Simulation summary

Crystal  Space group  Method  Remark  Onset of direct absorption at 1 per μm [eV]  Calculated onset above band gap [eV]  Onset of direct absorption at 10 per μm [eV]  Direct absorption at 589 nm [per μm]  Efficiency of an ideal solar cell 0.5 μm thick by direct absorption [%]
C<sub>14</sub>H<sub>11</sub>O<sub>4</sub>Rb  C2/c  r2SCAN+rVV10 shifted to the HSE06 gap  -  4.70  0.24  4.86  0.00  0.0
Tl<sub>2</sub>HfI<sub>6</sub>  R-3  r2SCAN+rVV10 shifted to the HSE06 gap  -  2.98  0.07  3.16  0.00  4.7
Li<sub>2</sub>Cr<sub>3</sub>NbO<sub>8</sub>  P6<sub>3</sub>mc  r2SCAN+U shifted to the HSE06 gap  -  3.56  0.06  4.04  0.00  0.9
Gd<sub>3</sub>Si<sub>2</sub>O<sub>8</sub>Br  Ima2  r2SCAN shifted to the HSE06 gap  -  6.06  0.41  6.93  0.00  0.0
SrZnCr<sub>2</sub>O<sub>8</sub>  R-3  r2SCAN shifted to the HSE06 gap  -  4.09  0.04  4.10  0.00  0.0
C<sub>2</sub>H<sub>5</sub>Cl<sub>3</sub>O  Pca2<sub>1</sub>  r2SCAN+rVV10 shifted to the HSE06 gap  -  6.26  0.05  7.12  0.00  0.0
C28H28N2Ni2O14  P-1  r2SCAN+rVV10 shifted to the HSE06 gap  -  3.61  0.00  3.72  0.00  0.8
CdGaBr<sub>5</sub>  C2/c  r2SCAN+rVV10 shifted to the HSE06 gap  -  3.26  0.31  4.28  0.00  2.3
TlGaI<sub>4</sub>  P2<sub>1</sub>/c  r2SCAN+rVV10 shifted to the HSE06 gap  -  3.55  0.13  3.86  0.00  1.1
RbSmO<sub>2</sub>  R-3m  r2SCAN shifted to the HSE06 gap  4f levels left out  5.04  0.12  5.40  0.00  0.0
RbCrP<sub>2</sub>Se<sub>3</sub>S<sub>4</sub>  C2  r2SCAN+rVV10 shifted to the HSE06 gap  -  2.90  0.01  3.23  0.00  5.7
Rb<sub>2</sub>NpSi<sub>3</sub>O<sub>9</sub>  P6<sub>3</sub>/m  r2SCAN shifted to the HSE06 gap  -  4.36  0.36  6.54  0.00  0.0
Ba2Ca(BO3)2  C2/m  r2SCAN shifted to the HSE06 gap  -  6.60  0.70  7.20  0.00  0.0
Na<sub>2</sub>CaP<sub>2</sub>O<sub>7</sub>  P-1  r2SCAN shifted to the HSE06 gap  -  7.82  0.90  8.66  0.00  0.0
Tl<sub>5</sub>LaCl<sub>8</sub>  I-4  r2SCAN+rVV10 shifted to the HSE06 gap  -  4.46  0.17  4.63  0.00  0.0
C<sub>6</sub>H<sub>8</sub>O<sub>4</sub>Zn  P-1  r2SCAN+rVV10 shifted to the HSE06 gap  -  7.01  0.10  7.31  0.00  0.0
CaSnO<sub>3</sub>  R-3c  r2SCAN shifted to the HSE06 gap  -  4.33  0.25  4.97  0.00  0.0
C<sub>14</sub>H<sub>7</sub>F<sub>4</sub>NO  P-1  r2SCAN+rVV10 shifted to the HSE06 gap  -  2.80  0.00  2.80  0.00  5.7
La<sub>3</sub>FeGaS<sub>7</sub>  P6<sub>3</sub>  r2SCAN shifted to the HSE06 gap  -  3.61  0.98  3.82  0.00  1.5
CsSrGaS<sub>3</sub>  Cmcm  r2SCAN+rVV10 shifted to the HSE06 gap  -  2.97  0.15  4.92  0.00  4.5
SmBr3  Cmcm  r2SCAN+rVV10 shifted to the HSE06 gap  4f levels left out  4.39  0.71  4.87  0.00  0.0
K<sub>3</sub>ScGe<sub>2</sub>O<sub>7</sub>  P6<sub>3</sub>/mmc  r2SCAN shifted to the HSE06 gap  -  5.52  0.64  6.44  0.00  0.0
C4H14MoN2S4  P-1  r2SCAN+rVV10 shifted to the HSE06 gap  -  2.92  0.06  2.99  0.00  5.3
BaTiV<sub>2</sub>O<sub>8</sub>  C2/m  r2SCAN shifted to the HSE06 gap  -  4.05  0.19  4.52  0.00  0.0